DFT results

monoclinic MnZnF4 in C2/c, No. 15
functional: PET-OMat-S (machine-learned potential)
volume: 12.3 Å3/atom

monoclinic Cs2Zn3PuF12 in C2/m, No. 12
functional: r2SCAN+U
volume: 17.2 Å3/atom